DFT results

BaZnSi in P-6m2 / SG4 / cell volume (3 atoms) 76.85 Å³